First-principles data

Fm-3m NbN(100) on Fm-3m VN(100), fit 2 by r²SCAN+rVV10 → work of separation per unit area 1.53 J m-2, d_min (film–substrate) 2.12 Å, work function difference (NbN minus VN) -0.492 eV
Sn5Te7 [P-3m1] by r²SCAN+rVV10 → formation energy from the elements -0.2 eV/atom
CaTi2SnO6 [Amm2] by r²SCAN → formation energy from the elements -3.0 eV/atom
Nb2IrSi2 [P4/mbm] by r²SCAN → density of states at the Fermi energy including spin-orbit interaction 0.87 per eV per atom, E_coh (SOC) 6.40 eV/atom
Cu2Y7P3S5 [P3m1] by r²SCAN → mean imaginary relative permittivity ε″ due to interband transitions in the 800–2500 nm range 19.1, ⟨σ_abs⟩/V over the 700–1350 nm band for a small sphere in H₂O 16.2 μm² per μm³, ⟨σ_abs⟩/V over the 400–700 nm band for a small sphere in H₂O 22.2 μm² per μm³
NiBa4SbO8 [Cmmm] by r²SCAN+U → shear modulus G 37.4 GPa, Young's modulus (Y) 100 GPa, Poisson's coefficient ν 0.34, mass density 6.52 g/cc, bulk modulus 102 GPa, Ranganathan–Ostoja-Starzewski anisotropy index 2.5
PtGe2 on CdSe(000-1) by r²SCAN with HSE06 band edges (remark: this method failed a lab check: a barrier's change between two contacts on one III–V crystal; this method failed a lab check: a barrier's change between two nitrides or other such compounds on Si or Ge) → electron Schottky barrier 0.17 eV, hole Schottky barrier 1.24 eV
GaFeSc4 [P-1] by r²SCAN → Sc 3d electron count per atom (filled states) 1.8, scandium 3d band centre (filled states only, Fermi level at zero) -1.35 eV, Fe 3d electron count per atom (filled states) 6.9, iron 3d band centre (filled states only, Fermi level at zero) -2.21 eV, Ga 4s electron count per atom (filled states) 1.3, gallium 4s band centre (filled states only, Fermi level at zero) -6.29 eV
TiNa6I8 [R-3m] by r²SCAN+U+rVV10 → distance to the convex hull 10 meV atom⁻¹, mass density 3.91 g/cc, ΔHf (incl. SOC) -1.356 eV/atom
PtYCa [C2/m] by r²SCAN → ρλ product along the least favorable axis 23.0 ×10⁻¹⁶ Ω m²
(210) MnSb2O4 surface [P42/mbc], outermost layer SbO2, subsurface SbO2, O, Sb (out of SbO), O, Mn2Sb2, O, O, O (out of SbO), O, 2 O (out of SbO2), Sb (out of SbO2) and 2 Mn and, on the other side, outermost layer 2 O (out of SbO2), subsurface Sb (out of SbO2), Sb (out of SbO), O, O (out of SbO) and 2 Mn by r²SCAN+U → mean surface excess energy per unit area 0.39 J m-2, E − E_VBM of occupied surface states 0.85 eV, isotropic part of the mean tensile surface stress 0.1 N/m
Zn4Au3Ca2Ge [P-4m2] by r²SCAN → calcium 3d density of states at the Fermi energy per eV per calcium atom 0.50, gold 5d density of states at the Fermi energy per eV per gold atom 0.063, zinc 3d density of states at the Fermi energy per eV per zinc atom 0.007, germanium 4s density of states at the Fermi energy per eV per germanium atom 0.041, germanium 4p density of states at the Fermi energy per eV per germanium atom 0.44
CdLaCsTe3 [Cmcm] by r²SCAN + spin-orbit coupling → relaxation-time-normalized electrical conductivity of the undoped crystal at 900 K 3.8e-05 ×10¹⁸ per Ω m s
WTl2O4 [P-3m1] by r²SCAN (remark: has imaginary modes) → ε_inf 3.99, n 2.00, linear birefringence 0.010, electronic zero-frequency reflectivity R(0) 0.111, electronic polarizability 16.7 Å³ per formula unit, maximum polar LO phonon wavenumber 942 cm-1; vs measured: WTl2O4 (phase not stated): refractive index 2.08 (at 589 nm)
C8H8Br2N4O2Re [C2/c] by r²SCAN+rVV10 → rhenium electric field gradient (Vzz) 47.3 ×10²¹ V/m², EFG asymmetry parameter η at the Re site 0.75, absolute value of the nuclear quadrupole coupling constant of rhenium 2219 MHz, highest-frequency Re NQR line 612 MHz, oxygen electric field gradient (Vzz) -0.52 ×10²¹ V/m², EFG asymmetry parameter η at the O site 0.94
Mo3WTe2Se2S4 [P3m1], at a temperature of 300 K by r²SCAN+rVV10 → Λ_median of heat-carrying phonons 170 nm, median vg of heat-carrying phonons 2.8 km/s, median τph (heat carriers) 39 ps
amorphous Ge26Se40S34 by r²SCAN+rVV10 (remark: a learned potential made the glass) → ρ 3.476 g/cc, Young's modulus (Y) 14.286 GPa, ⟨CN⟩ 2.520, mean bond length 2.300 Å, E_form -0.178 eV/atom
ordered Hf0.25Ti0.75N [Cmmm] by the Boltzmann equation for a metal (r²SCAN, scaled by Ziman's formula, with PBEsol's spin-orbit correction) → Ziman resistivity ρe-ph at T = 77 K 2.25 μΩ-cm
zircon-type CrCaO4, manganese on the calcium site by r²SCAN with HSE06 band edges → ZPL (e⁻ capture at q = +1) 1.86 eV, lattice relaxation energy for electron capture by the +1 charge state 1.11 eV, average phonon energy ⟨ħω⟩ for electron trapping at a defect of charge +1 48 meV, classical CC-diagram barrier to nonradiative electron trapping by a defect of charge +1 0.13 eV, emission peak energy for radiative electron capture in charge state +1 0.75 eV, FWHM at 300 K of the luminescence from electron capture by a centre of charge +1 0.64 eV
R-3c AlF3 (10-14) with a Pn-3m SiC2N4 (110) overlayer, lattice match 2 by r²SCAN+rVV10 → work of separation per unit area 1.13 J m-2, d_min (film–substrate) 1.67 Å, interface dipole potential step ΔV -2.01 eV
PtY8Te4Se3 [R-3m] by HSE06 → computed band gap 0.0 eV
In0.5625Ga0.4375As0.625P0.375/Al0.1875Ga0.8125As0.4375P0.5625 heterostructure (substrate: GaAs(001)) by HSE06 + spin-orbit coupling → conduction band lineup (Al0.1875Ga0.8125As0.4375P0.5625 measured from In0.5625Ga0.4375As0.625P0.375) 0.426 eV, valence band lineup (In0.5625Ga0.4375As0.625P0.375 measured from Al0.1875Ga0.8125As0.4375P0.5625) 0.269 eV, computed Eg(In0.5625Ga0.4375As0.625P0.375) 1.08 eV, computed Eg(Al0.1875Ga0.8125As0.4375P0.5625) 1.78 eV
Cr2W [Fd-3m] by r²SCAN → volume per atom 13 Å³ per atom
MnMo2F12 [P-1] by r²SCAN+U+rVV10 → Néel temperature 8.0 K, MFA critical temperature Tc 15 K, Weiss constant θ -3.3 K, spin-wave bandwidth 6.1 meV, maximum spin-wave velocity 0.98 km/s, spin-wave velocity along the slowest direction 0.42 km/s